Calculated properties

Formula, Space group, Case, Functional, Zero-phonon line (ZPL) for electron capture at q = 0 [eV], Reorganization energy for electron capture by the q = 0 defect [eV], avg. phonon energy (e⁻ capture at q = 0) [meV], "Huang–Rhys factor S (lower bound, electron capture, q = 0)", Classical CC-diagram barrier to nonradiative electron trapping by a defect of charge 0 [eV], Luminescence band maximum for radiative capture of an electron by the defect with charge 0 [eV]
rhombohedral MgBa2B6O12, R-3, "substitutional N on the O site, 18f site at (0.05, 0.22, 0.41)", r2SCAN with HSE06 band edges, 4.63, 1.50, 104, 14.4, 1.63, 3.13